DFT results

compound; space group; theory; avg. interlayer spacing [Å]
Ta2PdS6; C2/m; PBE+D3(BJ); 5.690